Calculated properties

## BiLa₄Sb₂Te [P2/m], 121Sb Mössbauer resonance
r2SCAN+rVV10 results
⟨δ⟩ relative to InSb: 1.15 mm/s

## C₂₆H₂₄CoN₂O₁₂ [P1̄]
r2SCAN+rVV10 results
electron effective mass for density of states calculations: 5.1 mₑ
300 K effective density of conduction-band states NC: 2.9e+20 per cm³
energy separation to the next conduction band of the same spin: 0.04 eV
energy offset to the CBM of the other spin channel: 0.11 eV
hole DOS effective mass: 14 mₑ
NV (300 K): 1.3e+21 per cm³

## C₆H₄AgN₃O₃ [P1̄]
r2SCAN+rVV10 results
stiffness matrix element C44: 32.5 GPa
stiffness matrix element C55: 19.5 GPa
stiffness matrix element C66: 18.5 GPa
stiffness matrix element C14: -4.2 GPa
stiffness matrix element C15: 16.0 GPa
stiffness matrix element C16: -7.4 GPa

## TaNbC2 [R3m]
r²SCAN results
absorption cross section per unit volume of a small sphere in water from 400 to 700 nm: 9.6 μm²/μm³
absorption cross section per unit volume of a small sphere in water from 700 to 1350 nm: 2.0 μm²/μm³

## AlGaAs₂(100) [zincblende (110)]/LaCuOS(102) interface
r2SCAN+rVV10 with HSE06 band edges results
band offset VBM(film) − VBM(substrate): 0.51 eV
band offset CBM(film) − CBM(substrate): -0.59 eV

## In₃IrRhZr₃ [P6̄]
r²SCAN results
first-neighbor distance r(Zr–Ir): 2.77 angstrom
first-neighbor distance r(Zr–Rh): 2.79 angstrom
first-neighbor distance r(Rh–In): 2.93 angstrom

## Ru₃Ta [I4/mmm]
r²SCAN results
square root of the c-axis mean-square displacement (MSD) of Ta at 298 K: 0.064 angstrom
rms thermal displacement of Ta atoms normal to the c axis at 298 K: 0.063 angstrom
square root of the c-axis mean-square displacement (MSD) of Ru at 298 K: 0.059 angstrom
rms thermal displacement of Ru atoms normal to the c axis at 298 K: 0.061 angstrom

## 4H-SiC, Coᵢ migration, 1+ charge state, unpaired electrons: 2
RPA+ on HSE06's orbitals results
remark: this method missed its lab check
E_mig (within the (0 0 1) plane): 2.17 eV

## Mn4FeGe3 [P-31m]
r²SCAN results
electronic density of states at the Fermi level N(EF): 0.38 per eV per atom

## CuCo4InTe8 [F-43m]
r²SCAN results
shear modulus: 33 GPa
modulus of elasticity: 86 GPa

## Y₃S₄ [Cmmm]
r²SCAN results
imaginary part of the interband dielectric function at 3 eV: 0.60
imaginary part of the interband dielectric function at 5 eV: 3.7

## Rh₃Nb₂Mg [P4/mmm]
r²SCAN results
first-neighbor distance r(Nb–Rh): 2.70 angstrom
first-neighbor distance r(Mg–Rh): 2.72 angstrom

## RhLi₂Rb₂O₄ [C2/m]
r2SCAN shifted to the HSE06 gap results
long-wavelength index of refraction: 2.32
clamped-ion dielectric permittivity ε(∞): 5.40
long-wavelength Δn: 0.727
birefringence at 589 nm: 0.832
direct optical absorption onset E_onset at 1 μm⁻¹: 1.67 eV

## MnPtAsO6 [C2/c]
r2SCAN+U results
Mn 3d orbital occupancy per atom: 4.9
normalized first moment of the occupied Mn 3d projected density of states about EF: -3.98 eV
Pt 5d orbital occupancy per atom: 7.6
normalized first moment of the occupied Pt 5d projected density of states about EF: -4.11 eV
As 4s orbital occupancy per atom: 0.7
normalized first moment of the occupied As 4s projected density of states about EF: -10.14 eV

## HfRh3 [Pm-3m]
B3LYP results
length of lattice vector a: 3.960 angstrom
experimental value: a = 3.911 Å (Cu3Au type)

## Nb₃Ag₂AsS₆ [Amm2]
r²SCAN results
normalized first moment of the occupied As 4p projected density of states about EF: -2.12 eV
S 3p orbital occupancy per atom: 4.4
normalized first moment of the occupied S 3p projected density of states about EF: -3.73 eV

## PdZrGe [Pnma]
r2SCAN + SOC results
remark: The undoped crystal's own electrons and holes change the coefficient by 10 μV/K or more up to 10²⁰ per cm³ at 300 K, up to 10²¹ at 600 K and up to 10²¹ at 900 K, and the second set's often at heavier doping and lower temperature too. Those values, of which some even have their sign reversed, hang on the overlap, and on giving electrons and holes the same relaxation time. HSE06 gives these bands no gap
intrinsic Seebeck coefficient at 300 K: -24 uV/K
intrinsic Seebeck coefficient at 600 K: -21 uV/K
intrinsic Seebeck coefficient at 900 K: -23 uV/K

## PdCa₄O₆ [R3̄c]
r²SCAN results
conduction-band effective mass: 2.60 mₑ

## CdHg3ZnS5 [Cm], neutral Hg-on-S antisite (site 1 of 5), 30-atom cell
GGA-PBEsol results
remark: doubtful
total magnetization of the cell: 0.094 μB

## ZnNb₆Ta [Amm2]
r²SCAN results
reflectance (λ = 450 nm): 57 %
reflectance (λ = 550 nm): 65 %
reflectance (λ = 633 nm): 67 %
reflectance (λ = 650 nm): 67 %

## bixbyite In₂O₃ [Ia3̄], pair made of a C-for-O substitution and a C-for-O substitution
HSE06 results
remark: C_O–C_O(+8) is lower with its parts further apart; C_O–C_O(+8) may not be converged; a level of C_O–C_O may be missing; shallow levels aren't counted
max. stable charge state: 8 e

## GaB₃As₃Bi [P3m1]
LDA results
lowest zone-centre optic mode frequency (negative when imaginary): 57.14 1/cm

## Rh₃Zn₂MgO₈ [R3̄m]
r²SCAN results
electronic density of states at the Fermi level N(EF): 0.13 per eV per atom

## FeMgO₂ [P4/mmm]
TM results
electronic density of states near the Fermi level (within about 0.4 eV): 0.548 states/eV per atom
degree of spin polarisation around EF: -90.75 %
largest local spin magnetic moment μ_spin: 3.602 μB

## V₄O₇ [P1̄]
rVV10 results
longitudinal wave velocity vl: 8.23 km s⁻¹
transverse elastic wave velocity: 4.25 km s⁻¹
Debye temperature: 649 K
experimental value: Debye temperature = 729 K

## Y₃Ca₂S₆ [C2/m]
r²SCAN results
imaginary part of the interband dielectric function at 3 eV: 0.27
imaginary part of the interband dielectric function at 5 eV: 3.5

## RuPuBa₂O₆ [Fm3̄m]
HSE06 results
calculated direct gap Eg^dir: 1.34 eV

## Co₃Cr₂VTa₆ [Immm]
GGA-PBEsol results
electronic density of states near the Fermi level (within about 0.4 eV): 0.819 states/eV per atom
degree of spin polarisation around EF: 18.97 %
Hill-averaged shear modulus GH: 90.55 GPa
Young's modulus E in the Hill approximation: 240.5 GPa
highest zone-center phonon frequency of the computed cell: 286.9 1/cm
largest local spin magnetic moment μ_spin: 0.830 μB

## Lu₂Ca₉O₁₂ [C2/m]
HSE06 results
calculated energy band gap: 5.24 eV

## alpha-B, negative charge carriers (e⁻)
PBEsol on HSE06 bands results
remark: The power factor isn't converged with the carriers' mesh of wavevectors
a-axis conductivity mass at 300 K: 0.63 mₑ
inertial (conductivity) effective mass parallel to c at 300 K: 1.7 mₑ

## Sn₃AgY₃ [C2/m]
r²SCAN results
Y 4d orbital occupancy per atom: 2.1
normalized first moment of the occupied Y 4d projected density of states about EF: -2.02 eV
Ag 4d orbital occupancy per atom: 9.7
normalized first moment of the occupied Ag 4d projected density of states about EF: -5.59 eV
Sn 5s orbital occupancy per atom: 1.4
normalized first moment of the occupied Sn 5s projected density of states about EF: -7.85 eV

## C12H16Cu3N16O2 [C2/m]
r2SCAN+rVV10 shifted to the HSE06 gap results
long-wavelength index of refraction: 1.79
clamped-ion dielectric permittivity ε(∞): 3.22
refractive index n (λ = 589 nm): 1.90
long-wavelength Δn: 0.148
birefringence at 589 nm: 0.211
direct optical absorption onset E_onset at 1 μm⁻¹: 2.54 eV